[DFT (LDA)] NbIr₂ [C2/m, #12]: DOS within ~0.2 eV of E_F = 0.918 states/eV per atom
[DFT (LDA)] FeZn₂ [I4/mmm, #139], (110)-oriented surface, film 3.6 angstroms in thickness: DOS within ~0.2 eV of E_F = 0.451 states/eV per atom, largest local magnetic moment (spin contribution) = 2.616 μ_B
[DFT-r2SCAN] MgPd5 [P-62m], on the lattice of RuPd5: DOS within ~0.2 eV of E_F = 1.123 states/eV per atom
[DFT-r2SCAN] MnCo [Pmma, #51]: DOS within ~0.2 eV of E_F = 0.827 states/eV per atom, average band velocity magnitude at E_F = 3.136 10⁵ m/s
[TM] CuAg [Fd3̄m, #227], lattice fixed to that of PdAg (remark: doubtful): DOS within ~0.2 eV of E_F = 0.332 states/eV per atom
[DFT-PBEsol] Zn2InAs2 [I4/mmm]: DOS within ~0.2 eV of E_F = 0.346 states/eV per atom
[DFT-HSE06] Hf₂ZnN [Cmcm, #63]: DOS within ~0.2 eV of E_F = 0.286 states/eV per atom
[vdW-DF] HfMoS₂Te₂ [P3m1, #156] (remark: doubtful: the average over energy may be far from the value at the Fermi level itself, and can even change the other way): DOS within ~0.2 eV of E_F = 0.347 states/eV per atom
[DFT-r2SCAN] TiMo₃N₄ [P2/m, #10], biaxial ε_∥ = +1.5%, (001) plane: DOS within ~0.2 eV of E_F = 0.460 states/eV per atom, total energy per atom referenced to zero strain = 8.699 meV atom⁻¹, average of the two in-plane principal stresses (tension taken as positive) = 9.358 GPa
[rVV10] Ti₃HfCN₃ [P4/mmm, #123], uniaxially strained by +4.5% along [110]: DOS within ~0.2 eV of E_F = 0.411 states/eV per atom
[r2SCAN+rVV10] Hf5Co [P4/mmm]: DOS within ~0.2 eV of E_F = 1.005 states/eV per atom
[DFT-HSE06] ZrRuAu2 [P4/mmm]: DOS within ~0.2 eV of E_F = 0.154 states/eV per atom, average band velocity magnitude at E_F = 4.451 10⁵ m/s
[LDA+SOC] Ru₃Ir₂Ag [P3m1, #156]: DOS within ~0.2 eV of E_F = 0.966 states/eV per atom
[DFT-PBEsol] HfTi₂Se₆ [C2/m, #12], biaxial ε_∥ = -0.8%, (001) plane: DOS within ~0.2 eV of E_F = 0.492 states/eV per atom, total energy per atom referenced to zero strain = 0.796 meV atom⁻¹, average of the two in-plane principal stresses (tension taken as positive) = -0.608 GPa
[DFT-PBEsol] Ba₂Rh₂Zn [R3̄m, #166], -2.4% (0001) biaxial strain, out-of-plane dimension fixed (remark: doubtful: the cells may differ in a second way, such as a distortion that only some of them made, so their differences needn't come from the stated change): DOS within ~0.2 eV of E_F = 0.797 states/eV per atom, average of the two in-plane principal stresses (tension taken as positive) = -1.143 GPa
[DFT-HSE06] CdPt₅Pd₂ [I4/mmm, #139]: DOS within ~0.2 eV of E_F = 0.664 states/eV per atom
[optB86b-vdW+SOC] FeRu₂Ga [Fm3̄m, #225], external pressure of 6 GPa: DOS within ~0.2 eV of E_F = 0.817 states/eV per atom, largest local magnetic moment (spin contribution) = 2.597 μ_B, largest magnitude of the atomic orbital moment μ_L = 0.079 μ_B
[DFT-PBEsol] A15 Ta3Au [Pm-3n], -1% biaxial strain in the (001) plane: DOS within ~0.2 eV of E_F = 1.450 states/eV per atom, total energy per atom referenced to zero strain = 4.925 meV atom⁻¹, average of the two in-plane principal stresses (tension taken as positive) = -4.825 GPa
[DFT-HSE06] PtAg₅ [P6̄m2, #187]: DOS within ~0.2 eV of E_F = 0.254 states/eV per atom
[HISS] Pt₂NiCuAl₆ [P3m1, #156], (112̄0)-oriented surface, film 8.3 angstroms in thickness: DOS within ~0.2 eV of E_F = 0.278 states/eV per atom
[HISS] fcc zirconium, (110)-oriented surface, film 4.7 angstroms in thickness: DOS within ~0.2 eV of E_F = 0.373 states/eV per atom
[DFT-HSE06] NiGe₄ [P4/nbm, #125], (001)-oriented surface, film 10.4 angstroms in thickness: DOS within ~0.2 eV of E_F = 0.272 states/eV per atom
[DFT-r2SCAN] La2CoRhO6 [R-3] (remark: doubtful: the run may have ended in a false, metastable or unconverged electronic or spin state): DOS within ~0.2 eV of E_F = 0.520 states/eV per atom, spin polarization near the Fermi level = -96.27 %
[DFT-HSE06] TaAu [Pmma, #51]: DOS within ~0.2 eV of E_F = 0.600 states/eV per atom, average band velocity magnitude at E_F = 5.177 10⁵ m/s